| crystal | space group | case | theory | remark | surface energy [J/m2] |
|---|---|---|---|---|---|
| Cr$_{2}$PrSi$_{2}$C(113) surface | P4/mmm | - | r2SCAN meta-GGA | - | 1.58 |
| Rb2Ni3S4 | Fmmm | (110) surface, 7.5 Å film | r2SCAN meta-GGA | - | 0.85 |
| L12 Ir$_{3}$Hf(111) surface | - | outermost layer Ir3Hf, subsurface Ir3Hf | r2SCAN meta-GGA | - | 2.67 |
| MoTi$_{2}$Si(110) surface | F$\bar{4}$3m | - | r2SCAN meta-GGA | - | 1.97 |
| AlPO$_{4}$(10$\bar{1}$2) surface | P6$_{2}$22 | outermost layer O, subsurface O | r2SCAN meta-GGA | - | 1.18 |
| InHf$_{5}$(10$\bar{1}$0) surface | P$\bar{6}$2m | 9.4-Å-thick slab | DFT-LDA | doubtful: it includes the strain energy of another functional's geometry | 2.46 |
| BiP$_{9}$(010) surface | P2$_{1}$/c | - | r2SCAN meta-GGA | - | 0.06 |
| Hf4GaAsN2 | P-6m2 | (11-20) surface, 8.2 Å film | DFT-LDA | doubtful: it includes the strain energy of another functional's geometry | 2.24 |
| Zr3Ru4Sb | R-3m | (01-12) surface, ending in half a plane of Zr over 2 Ru | r2SCAN meta-GGA | - | 1.92 |
| UHgPb$_{2}$O$_{8}$(100) surface | Pmmm | - | r2SCAN meta-GGA | - | 0.62 |
| AsSe(0001) surface | P$\bar{3}$m1 | outermost layer Se, subsurface As, Se, As, Se and As | r2SCAN+rVV10 | - | 0.17 |
| Zr$_{3}$Sc$_{2}$Ge$_{4}$(101) surface | Pnma | - | r2SCAN meta-GGA | - | 1.42 |
| Ba2Sr6Ca | C2/m | (100) surface, 6.2 Å film | DFT-LDA | doubtful: it includes the strain energy of another functional's geometry | 0.61 |
| CuLa$_{4}$LiO$_{8}$(111) surface | Cmmm | - | r2SCAN meta-GGA | - | 1.13 |
| OsMn$_{4}$Tc$_{3}$(100) surface | Pm | - | r2SCAN meta-GGA | - | 2.41 |
| Y4TeS2 | Cmcm | (023) surface | r2SCAN+rVV10 | - | 0.95 |